[MACE-MPA-0 (machine-learned potential)] Sr2HfTaO6 in P4/mmm: unit-cell volume (10 atoms) = 137.8 Å³
[r2SCAN+D3(BJ)] CdBr2 (cadmium bromide) in R-3m, No. 166: unit-cell volume (hexagonal axes, 18 atoms) = 521.3 Å³
[DFT-PBEsol] FeAl in Pm-3m: unit-cell volume = 23.03 Å³, number of formula units Z = 1
[PET-MAD-S 1.6 (machine-learned potential)] GeTe (germanium telluride) in F-43m, No. 216: unit-cell volume = 303.1 Å³, number of formula units Z = 4
[DFT (r2SCAN)] ScNbN2 in P63/mmc, No. 194: unit-cell volume = 86.40 Å³, number of formula units Z = 2
[PET-OMAD-S (machine-learned potential)] Mo2TaNbC4 in Pmmm, No. 47: unit-cell volume (8 atoms) = 84.80 Å³
[DFT-PBEsol] ZrVMo2 in P2/m: unit-cell volume = 63.84 Å³, number of atoms in the cell = 4
[r2SCANh] hafnium tin carbide MAX phase: unit-cell volume (Z = 2) = 138.1 Å³
[hybrid DFT (HSE06)] Nb3N5 in Cmcm, No. 63: unit-cell volume (32 atoms) = 405.0 Å³, volume per atom = 12.66 Å³
[hybrid DFT (HSE06)] TlAgSe in Pnma: unit-cell volume (12 atoms) = 300.8 Å³
[DFT (LDA)] La2Cu2Ag in Cmmm: unit-cell volume (10 atoms) = 213.4 Å³, volume per atom = 21.34 Å³
[DFT (r2SCAN)] Mg5I2O12 in P1: unit-cell volume (Z = 1) = 204.2 Å³